HSE06, of the electrons alone, at long wavelengths gives Al4GeO8 [C2/m] a real part of the refractive index of 1.724 and a double refraction of 0.061.